Computed values

BaRuO4 in P21/c
functional: r2SCAN and HSE06
static relative permittivity: 12.8

TiBiSb in Fmmm
functional: DFT (r2SCAN)
optical reflectivity R at 450 nm: 59 %
optical reflectivity R at 550 nm: 57 %
optical reflectivity R at 633 nm: 58 %
optical reflectivity R at 650 nm: 58 %

Ag$_3$NbS$_4$ in P$\bar{4}$3m
functional: r2SCAN+rVV10 and r2SCAN
elastic stiffness constant C$_{11}$: 59.4 GPa
elastic stiffness constant C$_{12}$: 10.6 GPa
elastic stiffness constant C$_{44}$: 6.4 GPa

C12H12CdO6 in C2/c
functional: r2SCAN+rVV10
elastic stiffness constant C$_{44}$: 16.2 GPa
elastic stiffness constant C$_{55}$: 6.6 GPa
elastic stiffness constant C$_{66}$: 5.1 GPa
elastic stiffness constant C$_{15}$: -0.2 GPa
elastic stiffness constant C$_{25}$: 0.4 GPa
elastic stiffness constant C$_{35}$: 0.4 GPa

ScHf$_4$N$_6$ in Cmcm, (001) facet
functional: the study of adsorption in HSE06+D4 (starting from r2SCAN's structures)
adsorption energy E$_{ads}$ of CO calculated using HSE06 with the D4 dispersion correction: -1.63 eV

DyZn$_5$Al$_3$ in I4/mmm
functional: DFT (r2SCAN)
remark: 4f levels left out
computed band gap: 0.00 eV

2H-VSe2 in P63/mmc
functional: r2SCAN+rVV10
distance to the convex hull: 6 meV/atom
cohesive energy (E$_{coh}$): 4.30 eV/atom
crystal density: 5.64 g cm⁻³

Sr$_2$AuO$_3$ in Immm
functional: DFT (r2SCAN)
Fermi-level density of states g(E$_F$) in the presence of SOC: 0.07 per eV per atom

tin(II) monofluorophosphate (SnPO$_3$F) in P2$_1$/c, $\mathrm{V_{O}}$, Wyckoff 4e, x = 0.24, y = 0.58, z = 0.98
functional: DD-RSH-CAM
remark: further charges may be stable
ε(2+/0) − E$_v$: 2.53 eV
E$_c$ − ε(2+/0): 3.36 eV

Rb$_2$GeB$_4$O$_9$ in P2$_1$
functional: DFT (r2SCAN)
elastic stiffness constant C$_{11}$: 68.0 GPa
elastic stiffness constant C$_{12}$: 35.0 GPa
elastic stiffness constant C$_{13}$: 14.1 GPa
elastic stiffness constant C$_{22}$: 61.5 GPa
elastic stiffness constant C$_{23}$: 38.6 GPa
elastic stiffness constant C$_{33}$: 61.6 GPa

lead chloride iodide (PbICl) in Pnma, Cl 2p3/2 core level
functional: hybrid DFT (HSE06)
VBM-referenced binding energy (BE): 196.11 eV

RuRh4Ni5 in P3m1, +1.5% biaxial strain in the (0001) plane
functional: PET-OMat-S (machine-learned potential)
volume: 12.9 Å³ per atom